First-principles data

We ran OFR2 on V2WRh [No. 123] and found that its conventional cell volume is 55.53 Å³, its number of formula units Z is 1 and its volume per atom is 13.88 Å³. When Hg5S2Se2Te [No. 44] is calculated with r2SCAN meta-GGA, the conventional cell volume is 584.3 Å³ and the number of formula units Z is 2. When CuInAl4O8 [F-43m] is calculated with r²SCANh, the conventional cell volume is 550.5 Å³ and the number of formula units Z is 4. We ran GGA-PBEsol on Ba3Sr5Ti8O24 [No. 123] and found that its conventional cell volume is 483.6 Å³ and its number of atoms in the cell is 40.